{"compound": "Sr6As2NS", "space_group": "P2_1/c", "method": "r2SCAN+rVV10", "conventional cell volume [Å³]": 582.2, "number of formula units Z": 2}
{"compound": "rock-salt TiC", "space_group": "Fm-3m", "method": "PBEsol", "conventional cell volume [Å³]": 79.21, "number of atoms in the cell": 8, "volume per atom [Å³]": 9.902}
{"compound": "MoSSe", "space_group": "P-3m1", "method": "LDA", "conventional cell volume (6 atoms) [Å³]": 108.5}
{"compound": "CuNiTi", "space_group": "I4mm", "method": "r2SCAN", "conventional cell volume [Å³]": 75.72, "number of formula units Z": 2}
{"compound": "CrCoLi2O4", "space_group": "P2/m", "method": "r2SCAN+U", "conventional cell volume [Å³]": 66.88, "number of atoms in the cell": 8}
{"compound": "Zn8Au3", "space_group": "C2/m", "method": "HSE06", "conventional cell volume [Å³]": 335.5, "number of formula units Z": 2}
{"compound": "LaSc3S4", "space_group": "Pm-3m", "method": "HSE12", "conventional cell volume (8 atoms) [Å³]": 158.5}
{"compound": "CoTa5", "space_group": "Cmmm", "method": "PBEsol", "conventional cell volume (Z = 2) [Å³]": 196.3, "volume per atom [Å³]": 16.36}